Computed values

Cd8Te7Se in F-43m, holes in the valence band | HSE06 with spin–orbit coupling | Seebeck coefficient at 900 K (doping 1e+18 per cm³): 616 μV/K | Seebeck coefficient at 900 K (doping 1e+19 per cm³): 421 μV/K | Seebeck coefficient at 900 K (doping 1e+20 per cm³): 230 μV/K | Seebeck coefficient at 900 K (doping 1e+21 per cm³): 77 μV/K
Al2CS in P-4m2, CB electrons | r2SCAN with spin–orbit coupling (remark: The undoped crystal's own electrons and holes change the coefficient by 10 μV/K or more up to 10¹⁸ per cm³ at 900 K, and the second set's often at heavier doping and lower temperature too. Those values hang on the gap, and on giving electrons and holes the same relaxation time. r2SCAN usually makes a gap too narrow. HSE06 gives these bands a gap of 1.18 eV) | Seebeck coefficient at 900 K (doping 1e+18 per cm³): -419 μV/K | Seebeck coefficient at 900 K (doping 1e+19 per cm³): -278 μV/K | Seebeck coefficient at 900 K (doping 1e+20 per cm³): -111 μV/K
Sr2ScNbO6 in P21/c, electrons | r2SCAN with spin–orbit coupling | Seebeck coefficient at 900 K (doping 1e+18 per cm³): -776 μV/K | Seebeck coefficient at 900 K (doping 1e+19 per cm³): -577 μV/K | Seebeck coefficient at 900 K (doping 1e+20 per cm³): -380 μV/K | Seebeck coefficient at 900 K (doping 1e+21 per cm³): -188 μV/K
La2Sn2O7 pyrochlore, holes in the valence band | HSE06 with spin–orbit coupling | Seebeck coefficient at 900 K (doping 1e+18 per cm³): 799 μV/K | Seebeck coefficient at 900 K (doping 1e+19 per cm³): 601 μV/K | Seebeck coefficient at 900 K (doping 1e+20 per cm³): 402 μV/K | Seebeck coefficient at 900 K (doping 1e+21 per cm³): 206 μV/K
K2ReH9 in P-62m, CB electrons | HSE06 with spin–orbit coupling | Seebeck coefficient at 900 K (doping 1e+18 per cm³): -821 μV/K | Seebeck coefficient at 900 K (doping 1e+19 per cm³): -622 μV/K | Seebeck coefficient at 900 K (doping 1e+20 per cm³): -424 μV/K | Seebeck coefficient at 900 K (doping 1e+21 per cm³): -222 μV/K
rock-salt InN, CB electrons | HSE06 with spin–orbit coupling | Seebeck coefficient at 900 K (doping 1e+18 per cm³): -332 μV/K | Seebeck coefficient at 900 K (doping 1e+19 per cm³): -170 μV/K
double perovskite Ba2LuSbO6, CB electrons | HSE06 with spin–orbit coupling | Seebeck coefficient at 900 K (doping 1e+18 per cm³): -506 μV/K | Seebeck coefficient at 900 K (doping 1e+19 per cm³): -310 μV/K | Seebeck coefficient at 900 K (doping 1e+20 per cm³): -135 μV/K
stannite-type Cu2ZnSiS4, holes in the valence band | HSE06 with spin–orbit coupling | Seebeck coefficient at 900 K (doping 1e+18 per cm³): 758 μV/K | Seebeck coefficient at 900 K (doping 1e+19 per cm³): 560 μV/K | Seebeck coefficient at 900 K (doping 1e+20 per cm³): 366 μV/K | Seebeck coefficient at 900 K (doping 1e+21 per cm³): 193 μV/K
ilmenite-type CdTiO3, holes in the valence band | HSE06 with spin–orbit coupling | Seebeck coefficient at 900 K (doping 1e+18 per cm³): 869 μV/K | Seebeck coefficient at 900 K (doping 1e+19 per cm³): 670 μV/K | Seebeck coefficient at 900 K (doping 1e+20 per cm³): 472 μV/K | Seebeck coefficient at 900 K (doping 1e+21 per cm³): 274 μV/K
SrGaAlS4 in P4/nbm, CB electrons | HSE06 with spin–orbit coupling | Seebeck coefficient at 900 K (doping 1e+18 per cm³): -530 μV/K | Seebeck coefficient at 900 K (doping 1e+19 per cm³): -334 μV/K | Seebeck coefficient at 900 K (doping 1e+20 per cm³): -159 μV/K
CaNiO3 in P63mc, electrons | r2SCAN+U with spin–orbit coupling | Seebeck coefficient at 900 K (doping 1e+18 per cm³): -868 μV/K | Seebeck coefficient at 900 K (doping 1e+19 per cm³): -673 μV/K | Seebeck coefficient at 900 K (doping 1e+20 per cm³): -475 μV/K | Seebeck coefficient at 900 K (doping 1e+21 per cm³): -277 μV/K
alpha-Na2PtO3 in C2/c, CB electrons | r2SCAN with spin–orbit coupling | Seebeck coefficient at 900 K (doping 1e+18 per cm³): -763 μV/K | Seebeck coefficient at 900 K (doping 1e+19 per cm³): -565 μV/K | Seebeck coefficient at 900 K (doping 1e+20 per cm³): -367 μV/K | Seebeck coefficient at 900 K (doping 1e+21 per cm³): -175 μV/K
Tl2O in R-3m, holes in the valence band | HSE06 with spin–orbit coupling | Seebeck coefficient at 900 K (doping 1e+18 per cm³): 204 μV/K | Seebeck coefficient at 900 K (doping 1e+19 per cm³): 513 μV/K | Seebeck coefficient at 900 K (doping 1e+20 per cm³): 332 μV/K | Seebeck coefficient at 900 K (doping 1e+21 per cm³): 154 μV/K
GaTe in R-3m, holes in the valence band | HSE06 with spin–orbit coupling | Seebeck coefficient at 900 K (doping 1e+18 per cm³): 308 μV/K | Seebeck coefficient at 900 K (doping 1e+19 per cm³): 303 μV/K | Seebeck coefficient at 900 K (doping 1e+20 per cm³): 136 μV/K
Sr2InTaO6 in I4/m, holes in the valence band | HSE06 with spin–orbit coupling | Seebeck coefficient at 900 K (doping 1e+18 per cm³): 893 μV/K | Seebeck coefficient at 900 K (doping 1e+19 per cm³): 695 μV/K | Seebeck coefficient at 900 K (doping 1e+20 per cm³): 496 μV/K | Seebeck coefficient at 900 K (doping 1e+21 per cm³): 299 μV/K
Ba(H2PO2)2 in Ccce, CB electrons | HSE06 with spin–orbit coupling | Seebeck coefficient at 900 K (doping 1e+18 per cm³): -623 μV/K | Seebeck coefficient at 900 K (doping 1e+19 per cm³): -426 μV/K | Seebeck coefficient at 900 K (doping 1e+20 per cm³): -238 μV/K | Seebeck coefficient at 900 K (doping 1e+21 per cm³): -107 μV/K
SrIn2Se2S2 in Cccm, holes in the valence band | r2SCAN with spin–orbit coupling | Seebeck coefficient at 900 K (doping 1e+18 per cm³): 733 μV/K | Seebeck coefficient at 900 K (doping 1e+19 per cm³): 535 μV/K | Seebeck coefficient at 900 K (doping 1e+20 per cm³): 338 μV/K | Seebeck coefficient at 900 K (doping 1e+21 per cm³): 151 μV/K
reidite (ZrSiO4) in I4_1/a, CB electrons | r2SCAN with spin–orbit coupling (remark: The electrons are so heavy that they may hop rather than move in bands, which the calculation assumes) | Seebeck coefficient at 900 K (doping 1e+18 per cm³): -888 μV/K | Seebeck coefficient at 900 K (doping 1e+19 per cm³): -689 μV/K | Seebeck coefficient at 900 K (doping 1e+20 per cm³): -491 μV/K | Seebeck coefficient at 900 K (doping 1e+21 per cm³): -292 μV/K
NaLi3Si6 in Pnma, CB electrons | HSE06 with spin–orbit coupling | Seebeck coefficient at 900 K (doping 1e+19 per cm³): -195 μV/K | Seebeck coefficient at 900 K (doping 1e+20 per cm³): -300 μV/K | Seebeck coefficient at 900 K (doping 1e+21 per cm³): -122 μV/K
Ca2NbO3N in Cmc2_1, CB electrons | r2SCAN with spin–orbit coupling | Seebeck coefficient at 900 K (doping 1e+18 per cm³): -742 μV/K | Seebeck coefficient at 900 K (doping 1e+19 per cm³): -544 μV/K | Seebeck coefficient at 900 K (doping 1e+20 per cm³): -348 μV/K | Seebeck coefficient at 900 K (doping 1e+21 per cm³): -169 μV/K
antiferroelectric KCN, holes in the valence band | r2SCAN with spin–orbit coupling | Seebeck coefficient at 900 K (doping 1e+18 per cm³): 831 μV/K | Seebeck coefficient at 900 K (doping 1e+19 per cm³): 633 μV/K | Seebeck coefficient at 900 K (doping 1e+20 per cm³): 435 μV/K | Seebeck coefficient at 900 K (doping 1e+21 per cm³): 243 μV/K
Ag2AuAlF6 in C2/m, holes in the valence band | r2SCAN with spin–orbit coupling | Seebeck coefficient at 900 K (doping 1e+18 per cm³): 857 μV/K | Seebeck coefficient at 900 K (doping 1e+19 per cm³): 659 μV/K | Seebeck coefficient at 900 K (doping 1e+20 per cm³): 461 μV/K | Seebeck coefficient at 900 K (doping 1e+21 per cm³): 262 μV/K
CaYBiSe4 in P2/m, holes | HSE06 with spin–orbit coupling | Seebeck coefficient at 900 K (doping 1e+18 per cm³): 719 μV/K | Seebeck coefficient at 900 K (doping 1e+19 per cm³): 521 μV/K | Seebeck coefficient at 900 K (doping 1e+20 per cm³): 328 μV/K | Seebeck coefficient at 900 K (doping 1e+21 per cm³): 146 μV/K
PbCdO3 in Pnma, holes in the valence band | r2SCAN with spin–orbit coupling (remark: The undoped crystal's own electrons and holes change the coefficient by 10 μV/K or more up to 10¹⁹ per cm³ at 300 K, up to 10²⁰ at 600 K and up to 10²¹ at 900 K, and the second set's often at heavier doping and lower temperature too. Those values, of which some even have their sign reversed, hang on the gap, and on giving electrons and holes the same relaxation time. r2SCAN usually makes a gap too narrow) | Seebeck coefficient at 900 K (doping 1e+18 per cm³): -108 μV/K | Seebeck coefficient at 900 K (doping 1e+19 per cm³): -109 μV/K | Seebeck coefficient at 900 K (doping 1e+20 per cm³): -86 μV/K | Seebeck coefficient at 900 K (doping 1e+21 per cm³): 222 μV/K